{"compound": "ordered Mg0.5Zn0.5Se", "space_group": "Pna21", "system": "Se vacancy (VSe), Wyckoff position 4a (0.09, 0.13, 0.38)", "method": "r²SCAN+rVV10 with HSE06 band edges", "(2+/0) level relative to the valence band maximum [eV]": 1.63, "(2+/0) level's depth below the conduction band minimum [eV]": 1.50, "(0/1−) level relative to the valence band maximum [eV]": 2.95, "(0/1−) level's depth below the conduction band minimum [eV]": 0.18, "(1−/2−) level relative to the valence band maximum [eV]": 3.04, "(1−/2−) level's depth below the conduction band minimum [eV]": 0.08}
{"compound": "LiN3 (lithium azide)", "space_group": "C2/m", "system": "S dopant on a N site (SN), Wyckoff position 4i (0.38, 0, 0.26)", "method": "HSE06", "remark": "further charges may be stable", "(1+/0) level relative to the valence band maximum [eV]": 2.15, "(1+/0) level's depth below the conduction band minimum [eV]": 2.87, "(0/1−) level relative to the valence band maximum [eV]": 2.81, "(0/1−) level's depth below the conduction band minimum [eV]": 2.21}
{"compound": "monoclinic ZrO2", "space_group": "P21/c", "system": "Ba on Zr's site", "method": "HSE06", "remark": "the host may rearrange around Ba_Zr(+1); a lower state of Ba_Zr(+1) may be missing; the host may rearrange around Ba_Zr(0)", "(1+/0) level relative to the valence band maximum [eV]": 0.70, "(1+/0) level's depth below the conduction band minimum [eV]": 4.51}
{"compound": "CaLaAgTe3", "space_group": "P21/m", "system": "Ag on Ca's site", "method": "r²SCAN+rVV10 with HSE06 band edges", "remark": "further charges may be stable", "(0/1−) level relative to the valence band maximum [eV]": 0.10, "(0/1−) level's depth below the conduction band minimum [eV]": 1.15}
{"compound": "Ag3NbS4", "space_group": "P-43m", "system": "Ag on Nb's site", "method": "r²SCAN+rVV10 with HSE06 band edges", "remark": "further charges may be stable", "(2+/1+) level relative to the valence band maximum [eV]": 0.01, "(2+/1+) level's depth below the conduction band minimum [eV]": 2.55, "(1+/0) level relative to the valence band maximum [eV]": 0.20, "(1+/0) level's depth below the conduction band minimum [eV]": 2.36, "(0/1−) level relative to the valence band maximum [eV]": 0.79, "(0/1−) level's depth below the conduction band minimum [eV]": 1.77}
{"compound": "BaGe2P2", "space_group": "P42mc", "system": "interstitial H", "method": "r²SCAN with HSE06 band edges", "(1+/1−) level relative to the valence band maximum [eV]": 0.94, "(1+/1−) level's depth below the conduction band minimum [eV]": 0.32}
{"compound": "PdGeSeS2", "space_group": "C2/m", "system": "Se vacancy (VSe)", "method": "DD-RSH-CAM", "remark": "further charges may be stable", "(0/1−) level relative to the valence band maximum [eV]": 1.82, "(0/1−) level's depth below the conduction band minimum [eV]": 0.66, "(1−/2−) level relative to the valence band maximum [eV]": 2.19, "(1−/2−) level's depth below the conduction band minimum [eV]": 0.29}
{"compound": "Zn2GaO2N", "space_group": "Cmc21", "system": "Si on Ga's site", "method": "r²SCAN with HSE06 band edges", "(1+/0) level relative to the valence band maximum [eV]": 2.61, "(1+/0) level's depth below the conduction band minimum [eV]": 0.03}